Calculated properties

Calculations on pyrite-type RuS<sub>2</sub> (Pa-3) with PET-OMAD-S (machine-learned potential) yield a modulus of rigidity (Hill average) of 119.6 GPa, an isotropic Young's modulus in the Voigt–Reuss–Hill (VRH) scheme of 291.4 GPa, an elastic modulus C<sub>11</sub> of 397.4 GPa, an elastic modulus C<sub>12</sub> of 60.07 GPa, an elastic modulus C<sub>44</sub> of 94.70 GPa and a Voigt-Reuss-Hill Poisson ratio ν<sub>VRH</sub> of 0.218.

With EAM (force field), we obtain for Co<sub>3</sub>PdNi<sub>2</sub> (P3m1) a modulus of rigidity (Hill average) of 63.74 GPa, an isotropic Young's modulus in the Voigt–Reuss–Hill (VRH) scheme of 170.4 GPa, an elastic modulus C<sub>11</sub> of 276.9 GPa, an elastic modulus C<sub>12</sub> of 129.2 GPa, an elastic modulus C<sub>13</sub> of 112.0 GPa and an elastic modulus C<sub>33</sub> of 308.2 GPa.

Calculations on Sn3Ge2Si3 (P3m1) with GFN1-xTB (tight binding) yield a modulus of rigidity (Hill average) of 18.13 GPa, an isotropic Young's modulus in the Voigt–Reuss–Hill (VRH) scheme of 49.39 GPa, an elastic modulus C<sub>11</sub> of 79.33 GPa, an elastic modulus C<sub>12</sub> of 49.63 GPa, an elastic modulus C<sub>13</sub> of 42.22 GPa and an elastic modulus C<sub>33</sub> of 112.8 GPa.

With SevenNet-0 (machine-learned potential), we obtain for Mg<sub>2</sub>YSbO<sub>6</sub> (R3) a modulus of rigidity (Hill average) of 71.28 GPa, an isotropic Young's modulus in the Voigt–Reuss–Hill (VRH) scheme of 183.1 GPa, an elastic modulus C<sub>11</sub> of 244.0 GPa, an elastic modulus C<sub>12</sub> of 106.5 GPa, an elastic modulus C<sub>13</sub> of 89.89 GPa and an elastic modulus C<sub>33</sub> of 218.9 GPa.

With MACE-MPA-0 (machine-learned potential), we obtain for Sc<sub>4</sub>In<sub>4</sub>Te<sub>3</sub>Se<sub>5</sub> (Cm) a modulus of rigidity (Hill average) of 16.30 GPa, an isotropic Young's modulus in the Voigt–Reuss–Hill (VRH) scheme of 41.16 GPa, a Γ-point frequency of the computational cell's topmost phonon branch of 237.6 cm⁻¹, a Voigt-Reuss-Hill Poisson ratio ν<sub>VRH</sub> of 0.263, a polycrystalline longitudinal sound velocity of 3.104 km s⁻¹ and a v<sub>t</sub> (polycrystal) of 1.761 km s⁻¹.

Calculations on C<sub>24</sub>H<sub>10</sub>F<sub>24</sub>N<sub>10</sub>Ir<sub>2</sub> (P-1) with rVV10 yield a modulus of rigidity (Hill average) of 3.94 GPa, an isotropic Young's modulus in the Voigt–Reuss–Hill (VRH) scheme of 10.54 GPa and a Voigt-Reuss-Hill Poisson ratio ν<sub>VRH</sub> of 0.337.

With PBEsol, we obtain for CaMoSe4 (I41/a) a modulus of rigidity (Hill average) of 7.89 GPa, an isotropic Young's modulus in the Voigt–Reuss–Hill (VRH) scheme of 22.13 GPa, an elastic modulus C<sub>11</sub> of 60.03 GPa, an elastic modulus C<sub>12</sub> of 31.95 GPa, an elastic modulus C<sub>13</sub> of 29.67 GPa and an elastic modulus C<sub>33</sub> of 41.98 GPa.

Calculations on CaIrAu (Imma) with PET-OMAD-S (machine-learned potential) yield a modulus of rigidity (Hill average) of 56.24 GPa, an isotropic Young's modulus in the Voigt–Reuss–Hill (VRH) scheme of 148.3 GPa, a Voigt-Reuss-Hill Poisson ratio ν<sub>VRH</sub> of 0.318, a polycrystalline longitudinal sound velocity of 4.083 km s⁻¹, a v<sub>t</sub> (polycrystal) of 2.108 km s⁻¹ and a Debye temperature from elastic wave velocities of 264.4 K.

With PET-OMat-S (machine-learned potential), we obtain for Zr<sub>4</sub>RuGa (P4/mcc) a modulus of rigidity (Hill average) of 23.94 GPa, an isotropic Young's modulus in the Voigt–Reuss–Hill (VRH) scheme of 66.57 GPa, an elastic modulus C<sub>11</sub> of 147.5 GPa, an elastic modulus C<sub>12</sub> of 98.46 GPa, an elastic modulus C<sub>13</sub> of 78.86 GPa and an elastic modulus C<sub>33</sub> of 117.2 GPa.

With MACE-MPA-0 (machine-learned potential), we obtain for NiVO<sub>4</sub> (C2/m) a modulus of rigidity (Hill average) of 41.67 GPa, an isotropic Young's modulus in the Voigt–Reuss–Hill (VRH) scheme of 109.3 GPa, a Voigt-Reuss-Hill Poisson ratio ν<sub>VRH</sub> of 0.311, a polycrystalline longitudinal sound velocity of 6.096 km s⁻¹, a v<sub>t</sub> (polycrystal) of 3.191 km s⁻¹ and a Debye temperature from elastic wave velocities of 467.5 K.

Calculations on YbRuS<sub>3</sub> (Pnma) with SevenNet-0 (machine-learned potential) (remark: doubtful: it relaxed to a cell whose proportions differ from the given one's by over 8%) yield a modulus of rigidity (Hill average) of 33.35 GPa, an isotropic Young's modulus in the Voigt–Reuss–Hill (VRH) scheme of 90.53 GPa, a Voigt-Reuss-Hill Poisson ratio ν<sub>VRH</sub> of 0.357, a polycrystalline longitudinal sound velocity of 4.594 km s⁻¹, a v<sub>t</sub> (polycrystal) of 2.164 km s⁻¹ and a Debye temperature from elastic wave velocities of 280.5 K.

Calculations on Hf<sub>4</sub>AuC<sub>2</sub>P (P-6m2) with PET-OMat-S (machine-learned potential) yield a modulus of rigidity (Hill average) of 86.33 GPa, an isotropic Young's modulus in the Voigt–Reuss–Hill (VRH) scheme of 220.9 GPa, an elastic modulus C<sub>11</sub> of 273.6 GPa, an elastic modulus C<sub>12</sub> of 96.16 GPa, an elastic modulus C<sub>13</sub> of 117.0 GPa and an elastic modulus C<sub>33</sub> of 301.6 GPa.